{"formula": "tetragonal TaGa₂Al", "sg": "I4̄m2", "xc": "r2SCAN", "cell volume V [Å³]": 124.3, "number of atoms in the cell": 8}
{"formula": "cubic WRu₂Zn", "sg": "Fm3̄m", "xc": "r2SCAN-L", "cell volume V (Z = 4) [Å³]": 228.3, "volume per atom [Å³]": 14.27}
{"formula": "tetragonal Ti₂Ga", "sg": "I4/mcm", "xc": "PBE", "cell volume V (Z = 4) [Å³]": 200.5}
{"formula": "orthorhombic Fe₄IrAl₅", "sg": "Pmmm", "xc": "r2SCAN", "cell volume V (10 atoms) [Å³]": 126.3}
{"formula": "trigonal ordered MgS₀.₇₅Te₀.₂₅", "sg": "P3m1", "xc": "r2SCAN", "cell volume V [Å³]": 200.4, "number of atoms in the cell": 8}
{"formula": "monoclinic Mg₂Pd₅Ag₃Au₂", "sg": "Cm", "xc": "PBEsol", "cell volume V [Å³]": 378.2, "number of atoms in the cell": 24}
{"formula": "tetragonal HfZr₂GeO₈", "sg": "I4̄2m", "xc": "AM05", "cell volume V [Å³]": 258.9, "number of formula units Z": 2}
{"formula": "Sr3V2O8", "sg": "R-3", "xc": "r2SCAN", "cell volume V (hexagonal axes, 39 atoms) [Å³]": 549.9, "volume per atom [Å³]": 14.10}
{"formula": "orthorhombic Ti₂Nb₂CoRu₃", "sg": "Fmmm", "xc": "PBEsol", "cell volume V [Å³]": 465.7, "number of atoms in the cell": 32}
{"formula": "tetragonal CrCo₅Cu₂", "sg": "I4/mmm", "xc": "PBEsol", "remark": "doubtful", "cell volume V [Å³]": 169.3, "number of atoms in the cell": 16}
{"formula": "monoclinic TaSbO₅", "sg": "Pm", "xc": "MACE-MPA-0 (machine-learned potential)", "remark": "doubtful", "cell volume V [Å³]": 99.66, "number of formula units Z": 1}
{"formula": "cubic Ta₂WOs", "sg": "Fm3̄m", "xc": "r2SCAN", "cell volume V [Å³]": 261.0, "number of atoms in the cell": 16}
{"formula": "cubic Xe", "sg": "Fm3̄m", "xc": "HSE06+D3", "cell volume V (4 atoms) [Å³]": 289.4, "volume per atom [Å³]": 72.34}
{"formula": "tetragonal CaCo₂Ge₂", "sg": "I4/mmm", "xc": "PBEsol", "cell volume V [Å³]": 156.3, "number of formula units Z": 2, "volume per atom [Å³]": 15.63}
{"formula": "rhombohedral ScBN₂", "sg": "R3m", "xc": "PET-OMAD-S (machine-learned potential)", "cell volume V (hexagonal axes, 12 atoms) [Å³]": 117.7}
{"formula": "rhombohedral LiNO₃", "sg": "R3̄c", "xc": "SCAN", "cell volume V (hexagonal axes) [Å³]": 280.2, "number of atoms in the cell": 30, "volume per atom [Å³]": 9.340}
{"formula": "trigonal La₃O₈", "sg": "P3̄1m", "xc": "SevenNet-l3i5 (machine-learned potential)", "cell volume V (Z = 1) [Å³]": 204.7}
{"formula": "monoclinic Al₂Te₅", "sg": "C2/m", "xc": "rev-vdW-DF2", "cell volume V [Å³]": 449.7, "number of atoms in the cell": 14}
{"formula": "hexagonal WSe₂", "sg": "P6̄m2", "xc": "rev-vdW-DF2", "cell volume V [Å³]": 191.3, "number of formula units Z": 3}
{"formula": "monoclinic Ni₅IrSe₁₂", "sg": "C2/m", "xc": "r2SCAN+rVV10", "cell volume V (36 atoms) [Å³]": 688.0}
{"formula": "SrMg4", "sg": "Fmmm", "xc": "PBEsol", "cell volume V (Z = 4) [Å³]": 582.8}
{"formula": "tetragonal ordered InP₀.₂₅As₀.₅Sb₀.₂₅", "sg": "P4̄m2", "xc": "HSE06", "cell volume V (8 atoms) [Å³]": 234.3, "volume per atom [Å³]": 29.28}
{"formula": "cubic Cd₄Te₃S", "sg": "P4̄3m", "xc": "PBEsol+D3(BJ)", "cell volume V [Å³]": 248.3, "number of formula units Z": 1}
{"formula": "trigonal Ca₃Ga₄Se₄S₅", "sg": "P3̄m1", "xc": "r2SCAN+rVV10", "cell volume V (16 atoms) [Å³]": 384.3}